Calculations on Cu1 Pd1 Pt1 Sn1 (space group I-4m2) with r²SCAN yield a states at the Fermi level of 0.32 per eV per atom.
With r²SCAN, we obtain for Au4 Ba2 Ga3 Zn1 (space group P-4m2) a states at the Fermi level of 0.61 per eV per atom.
Calculations on SrYIn6 (space group P4/mmm) with r²SCAN yield a states at the Fermi level of 0.50 per eV per atom.
With r2SCAN+rVV10, we obtain for Ac4 I5 Tl1 (space group C2/m) a states at the Fermi level of 0.51 per eV per atom.
With r2SCAN+rVV10, we obtain for Au1 Sn5 Te4 (space group I4/mmm) a states at the Fermi level of 0.28 per eV per atom.
With r²SCAN, we obtain for Ga3 Ir1 Mg1 (space group P2_1/m) a states at the Fermi level of 0.26 per eV per atom.
With r2SCAN+rVV10, we obtain for Ag2 Ba1 Cl8 Sb1 (space group P-1) a states at the Fermi level of 0.28 per eV per atom.
Calculations on Nd1 Os4 Sb12 (space group Im-3) with r²SCAN yield a states at the Fermi level of 0.59 per eV per atom.
Calculations on LuFe4Ge2 (space group Pnnm) with r²SCAN yield a states at the Fermi level of 0.45 per eV per atom.
Calculations on Ga1 Mg1 Zr2 (space group P4/mmm) with r²SCAN yield a states at the Fermi level of 0.84 per eV per atom.
With r²SCAN, we obtain for Ag6 Mg5 Pd1 (space group Immm) a states at the Fermi level of 0.27 per eV per atom.
Calculations on Cu1 Pd14 Ta1 (space group P4/mmm) with r²SCAN yield a states at the Fermi level of 0.82 per eV per atom.